DFT results

## Ti3VC2N2 [R-3m]
GFN1-xTB (tight binding) results
unit cell volume (hexagonal axes): 213.4 Å³
number of atoms in the cell: 24

## intermetallic Mg5PdAu2Sn2 [P4/mbm]
r²SCAN results
conventional cell volume: 406.0 Å³
number of atoms in the cell: 20

## intermetallic V3Mn4Al [Im-3m]
r²SCAN results
cell volume V (Z = 2): 216.3 Å³

## ordered Hf0.5Zr0.5Se5 [Amm2]
rVV10 results
volume of the unit cell (24 atoms): 647.7 Å³

## thallium lead zinc fluoride Tl3PbZn2F9 [P-3m1]
r²SCAN results
conventional cell volume: 244.3 Å³
number of atoms in the cell: 15

## hafnium titanium nitride HfTi3N4 [Cmmm]
r²SCAN results
unit cell volume: 323.8 Å³
number of formula units Z: 4

## ScB12 [Fm-3m]
r²SCAN results
cell volume: 405.7 Å³
number of atoms in the cell: 52

## silver telluride AgTe5 [Cmcm]
r²SCAN+rVV10 results
cell volume V (24 atoms): 704.9 Å³
volume per atom: 29.37 Å³

## AlB2-type NbB2 [P6/mmm]
SevenNet-l3i5 (machine-learned potential) results
unit cell volume: 28.15 Å³
number of atoms in the cell: 3
volume per atom: 9.384 Å³

## molybdenum germanide MoGe [P6/mmm]
GGA-PBE results
volume of the unit cell (6 atoms): 109.7 Å³

## strontium iron tantalum oxide Sr2FeTaO6 [I4/m]
r²SCAN+U results
unit cell volume (20 atoms): 250.6 Å³

## rock salt lithium chloride
SCAN results
volume of the unit cell: 133.3 Å³
number of formula units Z: 4
volume per atom: 16.67 Å³